Simulation summary

* Rb3ReF8 in P63mc, #186: r2SCAN formation energy -2.79 eV per atom
* BaTiO3/BaSn0.75Ti0.25O3 heterojunction on SrZr0.25Sn0.75O3(001): a dielectric-dependent hybrid+SOC (remark: this method failed a lab check: barrier for electrons) electron barrier from the first layer into the second 0.682 eV
* Rb2PrCl5 in Pnma, #62: r2SCAN+rVV10 mean electron effective mass 3.90 electron masses
* C7H6CuMo2N4O7 in P-1, #2: r2SCAN+rVV10 hole mass (along b) 17 m_e